Computed values

1. rubidium silver zirconium selenide Rb2Ag2ZrSe4 (space group C222, #21): r²SCAN+rVV10 absolute value of the nuclear quadrupole coupling constant of zirconium 1.19 MHz, highest Zr NQR frequency 0.342 MHz, selenium electric field gradient (V_zz) 11.4 ×10²¹ V/m², electric field gradient asymmetry η at the selenium nucleus 0.70
2. intermetallic NbNiRhCu (space group I-4m2, #119): r²SCAN color coordinate L* 80, CIELAB a* -2, b* 3, CIELAB chroma C* 4
3. BrF5 (space group Cmc21): G0W0+BSE binding energy of the lowest zero-momentum exciton 3.191 eV, first bright exciton energy E_X 4.543 eV, refractive index at 589 nm including excitonic effects 1.560
4. Pd3Cu2Au4 (space group C2/m): r²SCAN absorption cross section per unit volume of a small sphere in water from 400 to 700 nm 21 μm²/μm³, absorption cross section per unit volume of a small sphere in water from 700 to 1350 nm 5.3 μm²/μm³
5. BiSbO3 (space group Pnnm): r²SCAN+rVV10 44 component of the elastic stiffness tensor in Voigt notation 4.0 GPa, 55 component of the elastic stiffness tensor in Voigt notation 14.2 GPa, 66 component of the elastic stiffness tensor in Voigt notation 22.0 GPa
6. FeZrF6 (space group P-1): r²SCAN+U 24 component of the elastic stiffness tensor in Voigt notation -15.4 GPa, 25 component of the elastic stiffness tensor in Voigt notation 5.5 GPa, 26 component of the elastic stiffness tensor in Voigt notation 2.5 GPa, 34 component of the elastic stiffness tensor in Voigt notation 1.0 GPa, 35 component of the elastic stiffness tensor in Voigt notation 2.1 GPa, 36 component of the elastic stiffness tensor in Voigt notation 1.4 GPa
7. Se2TeZn3 (space group P3m1, #156): Stillinger-Weber (force field) K_0 77 GPa
8. gold scandium oxide AuSc3O6 (space group P-1, #2), at 300 K: r²SCAN 50% quantile of the κ_L-weighted phonon frequency distribution for a 100 nm grain size 96 cm-1, 90% quantile of the κ_L-weighted phonon frequency distribution for a 100 nm grain size 344 cm-1
9. TaCr2 contact to β-Ga2O3(001): r²SCAN with HSE06 band edges (remark: this method failed its lab check) n-type SBH 0.09 eV, p-type SBH 4.09 eV
10. Br6Li2Po (space group P-31m, #162): r²SCAN + SOC valence-band spin splitting 0.00 meV, linear-in-k valence-band spin-splitting parameter 0.00 eV Å, CB split-off energy 1.87 eV, CB spin splitting 0.00 meV, SOC-induced spin-splitting parameter α (conduction band) 0.00 eV Å
11. BiMgF6 (space group R-3): r²SCAN 15 component of the elastic stiffness tensor in Voigt notation -5.3 GPa
12. intermetallic Sr2Cu5Ga4 (space group Fmmm, #69): r²SCAN imaginary part of the dielectric constant due to interband transitions at 3 eV 10, imaginary part of the dielectric constant due to interband transitions at 5 eV 5.7
13. half-Heusler HfNiSn, self-trapped hole (STH): r²SCAN (remark: no self-trapped carrier was found) E_ST 0.00 eV
14. rubidium fluoride RbF2 (space group I4/mmm, #139), +2% uniaxial strain along [100]: AM05 lowest zone-centre optic mode frequency (negative when imaginary) 79.65 cm-1
15. Sr2SmSbO6 (space group P21/c): r²SCAN frequency of the strongest IR mode 353 cm-1, infrared intensity I_IR of the strongest IR-active phonon 979 km/mol, sum of infrared (IR) band intensities 7870 km/mol, wavenumber of the highest-lying longitudinal polar phonon 701 cm-1
16. Pd8Pt2Sb (space group C2/m): r²SCAN average partial charge on palladium by Bader partitioning -0.05 e, average partial charge on platinum by Bader partitioning -0.19 e, average partial charge on antimony by Bader partitioning 0.75 e
17. zirconium nickel phosphide Zr6NiP2 (space group P-62m, #189): r²SCAN 11 component of the elastic stiffness tensor in Voigt notation 231 GPa, 12 component of the elastic stiffness tensor in Voigt notation 93.0 GPa, 13 component of the elastic stiffness tensor in Voigt notation 87.1 GPa, 33 component of the elastic stiffness tensor in Voigt notation 217 GPa, 44 component of the elastic stiffness tensor in Voigt notation 84.5 GPa
18. BaPdCu2 (space group R3m): r²SCAN imaginary part of the dielectric constant due to interband transitions at 3 eV 6.8, imaginary part of the dielectric constant due to interband transitions at 5 eV 4.5
19. NbIr3(100) on CaF2(111), fit 3: r²SCAN+rVV10 (remark: this method failed a lab check: work of separation) W_sep 0.823 J/m^2
20. Ba4Br6Fe4Hf2O16PbSr4 (space group P-4m2, #115), carriers: holes: HSE06 (remark: without spin-orbit coupling) hole mass m_h along the lowest-mass direction with the HSE06 hybrid functional 0.24 m₀, assured hole density-of-states effective mass (HSE06) 0.61 m₀, valence band complexity factor N_v*K* from HSE06 2.2, assured hole complexity factor calculated with the HSE06 hybrid functional 2.2, min[E_VB1(k) − E_VB2(k)] for the top two valence bands near the VBM (HSE06) 0.98 eV
21. Al3InN3P (space group Pm, #6), -0.75% biaxial strain in the (001) plane: r²SCANh calculated band gap 0.76 eV
22. RuW2Te4 (space group P1): r²SCAN+rVV10 ∂E_g/∂p -23.6 meV/GPa, calculated band-gap deformation potential dE_g/d ln V 1.12 eV, calculated volume deformation potential of the minimum direct band gap 1.27 eV, bulk modulus 47.4 GPa
23. C5H6N4O (space group P2_1, #4): RS-DDH calculated band gap 4.66 eV
24. sanguite (Cl3CuK): r²SCAN+rVV10 (remark: without LO-TO splitting) highest optical phonon frequency at Γ 339 cm-1
25. manganese vanadium aluminum sulfide Mn2V3AlS8 (space group R-3m, #166), on the lattice of Mn2Cr3AlS8: r²SCAN+rVV10 net magnetic moment μ 0.29 Bohr magnetons per atom
26. hafnium zirconium titanium oxide HfZr2TiO8 (space group P-42m, #111), +1% biaxial strain in the (100) plane: G0W0+BSE binding energy of the lowest zero-momentum exciton 0.632 eV, first bright exciton energy E_X 4.779 eV, refractive index at 589 nm including excitonic effects 2.314
27. At6Fr2NaYb (space group Fm-3m, #225): r²SCAN+rVV10 Yb-projected spin moment magnitude from a calculation with spin-orbit coupling 0.36 μ_B, total spin magnetic moment with spin-orbit coupling 0.46 μB per formula unit
28. intermetallic Y2Pt4Al3Sn (space group P-4m2, #115): r²SCAN electronic density of states N(E_F) with SO coupling 0.44 per eV per atom
29. Zn2Sn2AsSb3 (space group C2): PET-OMat-S (machine-learned potential) enthalpy of formation -0.08 eV per atom
30. magnesium zinc selenide MgZnSe2 (space group P-4m2, #115), Mg-site Al (AlMg), in the growth that favours it most: r²SCAN+rVV10 with HSE06 band edges (remark: further charges may be stable) defect formation energy E^f for a mid-gap Fermi level -0.49 eV
31. iron oxide FeO4 (space group C2/c, #15), at 1.5 GPa: HSE06+D3 median photon energy of the optical transitions 4.452 eV
32. wurtzite SeZn (space group P6_3mc, #186), Zn-site Cu (CuZn), in the growth that favours it most: r²SCAN with HSE06 band edges (remark: further charges may be stable) formation energy at the VBM for charge state 0 0.26 eV, formation energy at the VBM for charge state -1 1.36 eV